We ran r2SCAN with HSE06 band edges on a Cl-for-O substitution (Cl_O) in orthorhombic Mg2 O1 Se1 (Pmmn, No. 59) (in the growth limit that most favours this defect) and found that its formation energy E_f of the defect with charge +1 for a Fermi level at the top of the valence band is -0.66 eV and its formation energy E_f of the defect with charge 0 for a Fermi level at the top of the valence band is 2.89 eV.
We ran r2SCAN+rVV10 on LaTiTe3 (C2/m) and found that its La 5d projected DOS at the Fermi level (states/eV per La atom) is 0.12, its La 4f projected DOS at the Fermi level (states/eV per La atom) is 0.020, its Ti 3d projected DOS at the Fermi level (states/eV per Ti atom) is 0.74, its Te 5s projected DOS at the Fermi level (states/eV per Te atom) is 0.002 and its Te 5p projected DOS at the Fermi level (states/eV per Te atom) is 0.070.
When triclinic F10 Nb1 Sb1 (P-1, No. 2) is calculated with r2SCAN+rVV10 (remark: without LO-TO splitting), the highest phonon wavenumber at q = 0 (without LO–TO splitting) is 770 cm^-1.
When Cd2Hg2SSe3 (Pm) is calculated with Stillinger-Weber (force field), the V/N is 27.1 Å³ per atom.
We ran r2SCAN+rVV10 on Cs3KMo2S8 (P-3m1) and found that its nearest-neighbour bond length d(Mo–S) is 2.16 Å, its nearest-neighbour bond length d(K–S) is 3.02 Å and its nearest-neighbour bond length d(Cs–S) is 3.49 Å.
When mobile holes (h⁺) in monoclinic Cu4 Na2 S3 (C2/m, No. 12) is calculated with r2SCAN+SOC (remark: The undoped crystal's own electrons and holes change the coefficient by 10 μV/K or more up to 10¹⁹ per cm³ at 300 K, up to 10²⁰ at 600 K and up to 10²⁰ at 900 K, and the second set's often at heavier doping and lower temperature too. Those values hang on the gap, and on giving electrons and holes the same relaxation time. r2SCAN usually makes a gap too narrow. HSE06 gives these bands a gap of 0.78 eV), the absolute Seebeck coefficient S(T = 900 K) at doping level N = 1e+18 cm⁻³ is 59 μV/K, the absolute Seebeck coefficient S(T = 900 K) at doping level N = 1e+19 cm⁻³ is 78 μV/K, the absolute Seebeck coefficient S(T = 900 K) at doping level N = 1e+20 cm⁻³ is 174 μV/K and the absolute Seebeck coefficient S(T = 900 K) at doping level N = 1e+21 cm⁻³ is 81 μV/K.
We ran DFT-PBEsol on orthorhombic Li2 S1 Se2 Si1 (Cmc21, No. 36) and found that its calculated band gap is 2.24 eV.
When trigonal Ca1 Cl6 K1 Sb1 (P312, No. 149) is calculated with r2SCAN+rVV10, the me* is 1.40 m0.
When rhombohedral Hf1 Se8 Ti4 (R-3m, No. 166) is calculated with DFT-r2SCAN, the Hf 5d projected DOS at the Fermi level (states/eV per Hf atom) is 0.23, the Ti 3d projected DOS at the Fermi level (states/eV per Ti atom) is 1.11 and the Se 4p projected DOS at the Fermi level (states/eV per Se atom) is 0.089.
We ran r2SCAN+rVV10 on the Cu(110)/ML PtTe2 contact and found that its unrelaxed interfacial cleavage energy is 1.337 J m-2, its vertical separation dz at the interface is 2.40 Å and its contact work function is 4.476 eV.
We ran DFT-r2SCAN on TiNiP2 (P4/nmm) and found that its real relative permittivity (n² − k²) at 633 nm is 0.65 and its imaginary part of the relative permittivity at 633 nm is 28.
We ran DFT-r2SCAN on Mg7Ag2Au2 (Imm2) and found that its density of states at the Fermi energy including spin-orbit interaction is 0.30 per eV per atom.
When monoclinic Br4 Co1 Rb1 Tl1 (P21/m, No. 11) is calculated with r2SCAN+U+rVV10, the Vzz at the Co nucleus is 1.04 ×10²¹ V/m², the EFG asymmetry parameter η at the Co site is 0.48, the magnitude of CQ(Co) is 10.6 MHz and the max. NQR freq. (Co) is 2.21 MHz.
We ran r2SCAN+rVV10 on monoclinic C2H7N5O4 (P21/c, No. 14) and found that its n(C 2p) per atom summed over filled states is 2.1, its occupied C 2p band center relative to the valence band maximum is -5.17 eV, its n(H 1s) per atom summed over filled states is 0.5, its occupied H 1s band center relative to the valence band maximum is -7.41 eV, its n(O 2p) per atom summed over filled states is 4.5 and its occupied O 2p band center relative to the valence band maximum is -3.07 eV.
We ran r2SCAN+rVV10 with HSE06 band edges on a Sn-on-Zr antisite defect (Sn_Zr) in orthorhombic S3 Sn1 Zr1 (Pnma, No. 62) and found that its (0/-1) acceptor level above the valence band is 1.24 eV, its (0/-1) acceptor level below the conduction band is 0.29 eV, its (-1/-2) double acceptor level above the valence band is 1.32 eV and its (-1/-2) double acceptor level below the conduction band is 0.21 eV.
We ran r2SCAN+U+rVV10 on monoclinic CrCl3 (at 600 kelvin) and found that its κL is 3.8 W m-1 K-1, its lattice thermal conductivity without isotope scattering is 3.8 W m-1 K-1, its lattice thermal conductivity at a grain size of 100 nm is 3.0 W m-1 K-1, its lattice thermal diffusivity is 2.1 mm²/s, its constant-volume heat capacity is 1.81 MJ/(m³ K) and its heat-capacity-weighted phonon–phonon linewidth in per cent of frequency is 2.0.
We ran r2SCAN+rVV10 on amorphous P8Se92 (remark: a learned potential made the glass; this method failed its lab check; its conductivities tend to be low) and found that its 600 K thermal conductivity by the Allen-Feldman (AF) method is 0.133 W m-1 K-1.
When a neutral Rh-on-Hf antisite defect (Rh_Hf) in rhombohedral Al3 Hf2 Rh1 (R-3m, No. 166) (supercell of 24 atoms) is calculated with HISS, the N(E) within ~0.4 eV of EF is 0.443 states/eV per atom.
We ran r2SCAN+SOC on hexagonal Ca1 Ga2 (P63/mmc, No. 194) (remark: The undoped crystal's own electrons and holes change the coefficient by 10 μV/K or more up to 10²⁰ per cm³ at 300 K, up to 10²⁰ at 600 K and up to 10²¹ at 900 K, and the second set's often at heavier doping and lower temperature too. Those values, of which some even have their sign reversed, hang on the overlap, and on giving electrons and holes the same relaxation time. r2SCAN can close a real gap. HSE06 gives these bands no gap) and found that its intrinsic Seebeck coefficient at 300 K is -12 μV/K, its intrinsic Seebeck coefficient at 600 K is -26 μV/K and its intrinsic Seebeck coefficient at 900 K is -36 μV/K.
We ran DFT-r2SCAN on sinnerite (Cu6As4S9) and found that its electronic contribution to the dielectric constant from r2SCAN is 12.61.
We ran r2SCAN with HSE06 band edges on interstitial Ge (Ge_i) in post-titanite CaGe2O5 (remark: further charges may be stable) and found that its emission linewidth at 300 K for hole capture by the 0 charge state is 0.70 eV.
We ran DFT-r2SCAN on monoclinic K1 Na1 O5 Si2 (P21/c, No. 14) (at 600 kelvin) and found that its 50% thermal conductivity accumulation frequency is 82 cm^-1 and its 90% thermal conductivity accumulation frequency is 684 cm^-1.
When orthorhombic Ca2 H8 U1 (Immm, No. 71) is calculated with DFT-r2SCAN, the largest spin magnetic moment in an atom-centered sphere is 1.60 μ_B.
When orthorhombic B6 La1 Ru2 (Immm, No. 71) is calculated with DFT-r2SCAN, the Drude plasma energy ħΩ_p is 3.81 eV, the √⟨v_F²⟩ is 4.07 ×10⁵ m/s, the ρλ is 15.6 ×10⁻¹⁶ Ω m², the smallest intraband plasma frequency is 3.15 eV, the largest principal value of ωp is 4.73 eV and the electrical resistivity times electron mean free path (ρ·λ) for transport along the best axis is 10.8 ×10⁻¹⁶ Ω m².
When a Sr monovacancy (V_Sr) in orthorhombic Ba3 O7 Sr4 (Immm, No. 71) (lattice site 4i, frac. coords [0, 0, 0.43]) is calculated with r2SCAN with HSE06 band edges (remark: further charges may be stable), the unpaired-electron count n_unp at a net charge of -1 is 1 and the unpaired-electron count n_unp at a net charge of -2 is 0.00.
When monoclinic Ba1 La2 O7 W1 (P21/c, No. 14) is calculated with DFT-r2SCAN, the nearest-neighbour bond length d(W–O) is 1.89 Å, the nearest-neighbour bond length d(La–O) is 2.35 Å and the nearest-neighbour bond length d(Ba–O) is 2.65 Å.
When hexagonal Sb2 Sc3 Te1 (P63/mmc, No. 194) is calculated with r2SCAN+rVV10, the CIE 1976 lightness is 69, the a* coordinate in CIELAB color space is -3, the CIELAB yellow-blue coordinate b* is -3 and the chroma (C*ab) is 4.
We ran AM05 on alpha-Cr and found that its spin moment at the Cr site is 0.00 μ_B. Experimentally, Cr (Im-3m) has an ordered moment of 0.4 μB (bcc, for Cr, approximate value).
When B20 NiSi (P213) (+2.4% uniaxial strain along [111]) is calculated with DFT-PBEsol, the lowest zone-center optical phonon frequency (negative if imaginary) is 111.8 cm^-1.
We ran DFT-r2SCAN on tetragonal Ga4 Ni5 V1 (P4/mmm, No. 123) and found that its local magnetic moment on V is 1.22 μ_B.
We ran r2SCAN+U on monoclinic Cr1 F7 La1 (P21/c, No. 14) and found that its magnitude of CQ(Cr) is 40.4 MHz and its max. NQR freq. (Cr) is 20.2 MHz.
When rhombohedral Ba1 F6 Si1 (R-3m, No. 166) is calculated with DFT-r2SCAN, the E_hull is 0.0 meV/atom, the E_coh is 5.34 eV per atom and the volumetric mass density is 4.44 g/cm^3. Experiment gives it a density of 4.29 g/cm³ (294 K).